Calculations on Er<sub>3</sub>Ni<sub>6</sub>Si<sub>2</sub> (Im-3m) with r2SCAN yield a unit cell volume (Z = 4) of 647.2 Å³ and a volume per atom of 14.71 Å³.

Calculations on BaCu<sub>2</sub> (Fd-3m) with LDA yield a unit cell volume of 458.8 Å³, a number of atoms in the cell of 24 and a volume per atom of 19.12 Å³.

With r2SCAN, we obtain for Sc<sub>2</sub>AlIn<sub>3</sub>N<sub>6</sub> (P2/m) a unit cell volume (12 atoms) of 138.9 Å³ and a volume per atom of 11.57 Å³.

Calculations on Ge<sub>3</sub>Te<sub>4</sub> (R-3m) with rVV10 yield a unit cell volume (hexagonal axes, 21 atoms) of 613.7 Å³.